DFT results

Calculations on Au₄GeMg₂Zn (space group R3̄m) with DFT-r2SCAN yield a resistivity times mean free path along worst axis of 14.3 ×10⁻¹⁶ Ω m².

Calculations on Hf₂MgPd₂ (space group P4/mbm) with DFT-r2SCAN yield a resistivity times mean free path along worst axis of 24.1 ×10⁻¹⁶ Ω m².

With DFT-r2SCAN, we obtain for Au₂CuPd₃ (space group Cmmm) a resistivity times mean free path along worst axis of 12.8 ×10⁻¹⁶ Ω m².

Calculations on MoTi₄ (space group I4/m) with DFT-r2SCAN yield a resistivity times mean free path along worst axis of 13.3 ×10⁻¹⁶ Ω m².

With DFT-r2SCAN, we obtain for Ag₅F (space group Cmmm) a resistivity times mean free path along worst axis of 20.8 ×10⁻¹⁶ Ω m².

Calculations on ScZr2Ir3 (space group P4/mmm) with DFT-r2SCAN yield a resistivity times mean free path along worst axis of 20.8 ×10⁻¹⁶ Ω m².

With DFT-r2SCAN, we obtain for MnNi₄Zn₃ (space group R3̄m) a resistivity times mean free path along worst axis of 12.2 ×10⁻¹⁶ Ω m² and a spin polarisation of current of 73 %.

Calculations on CuNiSe₂ (space group Pc) with DFT-r2SCAN yield a resistivity times mean free path along worst axis of 25.2 ×10⁻¹⁶ Ω m² and a spin polarisation of current of 42 %.

Calculations on GeMnZr (space group Pnma) with DFT-r2SCAN yield a resistivity times mean free path along worst axis of 90.3 ×10⁻¹⁶ Ω m².

With DFT-r2SCAN, we obtain for Zr2GeN (space group P63/mmc) a resistivity times mean free path along worst axis of 26.4 ×10⁻¹⁶ Ω m².

With DFT-r2SCAN, we obtain for In₂MgNi₂ (space group P3̄m1) a resistivity times mean free path along worst axis of 11.1 ×10⁻¹⁶ Ω m².

With DFT-r2SCAN, we obtain for Al₆GeHf₂ (space group C2/m) a resistivity times mean free path along worst axis of 20.0 ×10⁻¹⁶ Ω m².

Calculations on Hf₂IrRh₅ (space group Pbam) with DFT-r2SCAN yield a resistivity times mean free path along worst axis of 10.1 ×10⁻¹⁶ Ω m².

With DFT-r2SCAN, we obtain for AuPd₁₄Y (space group P4/mmm) a resistivity times mean free path along worst axis of 11.7 ×10⁻¹⁶ Ω m².

With DFT-r2SCAN, we obtain for Ni₂PtV (space group I4/mmm) a resistivity times mean free path along worst axis of 15.1 ×10⁻¹⁶ Ω m².

Calculations on Pd₅ScZr₄ (space group P4/mmm) with DFT-r2SCAN yield a resistivity times mean free path along worst axis of 13.4 ×10⁻¹⁶ Ω m².

With DFT-r2SCAN, we obtain for CaAu4Al3 (space group P4/mmm) a resistivity times mean free path along worst axis of 28.6 ×10⁻¹⁶ Ω m².

With DFT-r2SCAN, we obtain for Si₂Y₅Zn (space group I4/mcm) a resistivity times mean free path along worst axis of 52.4 ×10⁻¹⁶ Ω m².

Calculations on In₅Y₄Zr (space group P4/mmm) with DFT-r2SCAN yield a resistivity times mean free path along worst axis of 51.8 ×10⁻¹⁶ Ω m².

With DFT-r2SCAN, we obtain for Si₆Y₄Zn₅ (space group Cmc2₁) a resistivity times mean free path along worst axis of 236 ×10⁻¹⁶ Ω m².

Calculations on Hf3In (space group I4/mmm) with DFT-r2SCAN yield a resistivity times mean free path along worst axis of 33.0 ×10⁻¹⁶ Ω m².

Calculations on Ca₂Ge₄Ir₃Zn (space group P4̄m2) with DFT-r2SCAN yield a resistivity times mean free path along worst axis of 33.3 ×10⁻¹⁶ Ω m².

With DFT-r2SCAN, we obtain for Mg3Au2Zn2P4 (space group P-3m1) a resistivity times mean free path along worst axis of 134 ×10⁻¹⁶ Ω m².

With DFT-r2SCAN, we obtain for GaNb₅P₂ (space group I4/mcm) a resistivity times mean free path along worst axis of 15.8 ×10⁻¹⁶ Ω m².

With DFT-r2SCAN, we obtain for BaInMg₂Zn (space group I4mm) a resistivity times mean free path along worst axis of 17.8 ×10⁻¹⁶ Ω m².

Calculations on Y10IrAl3 (space group P63/mmc) with DFT-r2SCAN yield a resistivity times mean free path along worst axis of 67.0 ×10⁻¹⁶ Ω m².

With DFT-r2SCAN, we obtain for BiCr₄Se₈ (space group R3̄m) a resistivity times mean free path along worst axis of 132 ×10⁻¹⁶ Ω m² and a spin polarisation of current of 76 %.

With DFT-r2SCAN, we obtain for AgBa₄Mg (space group P4/mmm) a resistivity times mean free path along worst axis of 139 ×10⁻¹⁶ Ω m² and a spin polarisation of current of 6 %.

With DFT-r2SCAN, we obtain for Y2NbIr4Ge3 (space group P-4m2) a resistivity times mean free path along worst axis of 58.0 ×10⁻¹⁶ Ω m².

With DFT-r2SCAN, we obtain for InNi₂Zr (space group Pmma) a resistivity times mean free path along worst axis of 36.7 ×10⁻¹⁶ Ω m².

Calculations on CFe₂MgRu (space group P4/mmm) with DFT-r2SCAN yield a resistivity times mean free path along worst axis of 32.3 ×10⁻¹⁶ Ω m².

Calculations on AlBaCaPt (space group R3m) with r2SCAN+rVV10 yield a resistivity times mean free path along worst axis of 56.0 ×10⁻¹⁶ Ω m² and a spin polarisation of current of -17 %.